DFT results

TaO$_2$F (tantalum dioxyfluoride) [No. 74] / SevenNet-0 (machine-learned potential) / conventional cell volume (16 atoms): 250.0 Å³